Q: What does r2SCAN+U give for Li2CoO2F (space group P-3m1)?
A: The volume of the unit cell is 47.64 Å³ and the number of formula units Z is 1.